DFT results

crystal; space group; theory; distance to the convex hull [meV atom⁻¹]; crystal binding energy relative to isolated atoms [eV/atom]; DOS at EF [per eV per atom]; unrenormalised electronic heat capacity coefficient [mJ/(mol K²)]; ρ [g/cm3]; SOC-corrected formation energy [eV/atom]
AcC2; I4/mmm, #139; r²SCAN; 7; 6.51; 0.32; 2.28; 7.30; -0.248